{"compound": "SrCa8As6", "space_group": "R-3", "system": "at 300 K", "method": "r2SCAN+rVV10", "κ_lat [W/m-K]": 2.1, "isotopically pure κ_ph [W/m-K]": 2.1, "lattice thermal conductivity including grain-boundary scattering (100 nm grains) [W/m-K]": 1.6, "phononic thermal diffusivity [mm²/s]": 1.5, "constant-volume volumetric heat capacity ρc_v [MJ/(m³ K)]": 1.37, "anharmonic phonon linewidth as a percentage of phonon frequency (weighted by heat capacity)": 2.6}
{"compound": "In3O3N", "space_group": "No. 166", "system": "at 300 K", "method": "r2SCAN meta-GGA", "κ_lat [W/m-K]": 20, "isotopically pure κ_ph [W/m-K]": 20, "lattice thermal conductivity including grain-boundary scattering (100 nm grains) [W/m-K]": 7.5, "phononic thermal diffusivity [mm²/s]": 8.1, "constant-volume volumetric heat capacity ρc_v [MJ/(m³ K)]": 2.42, "anharmonic phonon linewidth as a percentage of phonon frequency (weighted by heat capacity)": 1.5}
{"compound": "AgAuAl2O4", "space_group": "No. 187", "system": "at 300 K", "method": "r2SCAN meta-GGA", "a-axis lattice thermal conductivity [W/m-K]": 43, "κ_ph ∥ b [W/m-K]": 43, "lattice thermal conductivity along the c axis [W/m-K]": 24}
{"compound": "MgGaMoO4", "space_group": "No. 74", "system": "at 300 K", "method": "r2SCAN+U", "κ_lat [W/m-K]": 31, "isotopically pure κ_ph [W/m-K]": 32, "lattice thermal conductivity including grain-boundary scattering (100 nm grains) [W/m-K]": 13, "phononic thermal diffusivity [mm²/s]": 11, "constant-volume volumetric heat capacity ρc_v [MJ/(m³ K)]": 2.80, "anharmonic phonon linewidth as a percentage of phonon frequency (weighted by heat capacity)": 0.73}
{"compound": "HfNF", "space_group": "No. 14", "system": "at 300 K", "method": "r2SCAN meta-GGA", "κ_lat [W/m-K]": 6.1, "isotopically pure κ_ph [W/m-K]": 6.1, "lattice thermal conductivity including grain-boundary scattering (100 nm grains) [W/m-K]": 5.0, "phononic thermal diffusivity [mm²/s]": 2.3, "constant-volume volumetric heat capacity ρc_v [MJ/(m³ K)]": 2.61, "anharmonic phonon linewidth as a percentage of phonon frequency (weighted by heat capacity)": 2.5}
{"compound": "Ba2CuO2F2", "space_group": "I4/mmm", "system": "at 300 K", "method": "r2SCAN meta-GGA", "κ_lat [W/m-K]": 3.5, "isotopically pure κ_ph [W/m-K]": 3.6, "lattice thermal conductivity including grain-boundary scattering (100 nm grains) [W/m-K]": 2.9, "phononic thermal diffusivity [mm²/s]": 1.5, "constant-volume volumetric heat capacity ρc_v [MJ/(m³ K)]": 2.33, "anharmonic phonon linewidth as a percentage of phonon frequency (weighted by heat capacity)": 3.8}
{"compound": "NiV(PO4)2", "space_group": "No. 11", "system": "at 300 K", "method": "r2SCAN+U", "κ_lat [W/m-K]": 10, "isotopically pure κ_ph [W/m-K]": 10, "lattice thermal conductivity including grain-boundary scattering (100 nm grains) [W/m-K]": 6.0, "phononic thermal diffusivity [mm²/s]": 4.2, "constant-volume volumetric heat capacity ρc_v [MJ/(m³ K)]": 2.41, "anharmonic phonon linewidth as a percentage of phonon frequency (weighted by heat capacity)": 1.3}
{"compound": "Mn3B4", "space_group": "No. 71", "system": "at 600 K", "method": "r2SCAN meta-GGA", "remark": "metallic, and in good metals electrons carry most of the heat; by PBEsol, their part is 22 W/(m K) at 300 K; the lattice part leaves out scattering by electrons, so may be too high", "κ_lat [W/m-K]": 24, "isotopically pure κ_ph [W/m-K]": 24, "lattice thermal conductivity including grain-boundary scattering (100 nm grains) [W/m-K]": 14, "phononic thermal diffusivity [mm²/s]": 5.3, "constant-volume volumetric heat capacity ρc_v [MJ/(m³ K)]": 4.54, "anharmonic phonon linewidth as a percentage of phonon frequency (weighted by heat capacity)": 1.4}